Computed values

Os3Ca2B5 (space group C2, No. 5) by r2SCAN meta-GGA -> energy above the hull (EAH) 0.0 meV atom⁻¹, cohesive energy of the solid 6.39 eV per atom, DOS at E_F 0.32 per eV per atom, bare Sommerfeld coefficient 7.7 mJ/(mol K²), D_calc 8.38 g/cc, formation energy per atom including spin-orbit coupling -0.428 eV per atom
Ag13Pt2 (space group P-1, No. 2) by r2SCAN meta-GGA -> energy above the hull (EAH) 10 meV atom⁻¹, cohesive energy of the solid 3.26 eV per atom, DOS at E_F 0.25 per eV per atom, bare Sommerfeld coefficient 8.8 mJ/(mol K²), D_calc 11.73 g/cc, formation energy per atom including spin-orbit coupling -0.009 eV per atom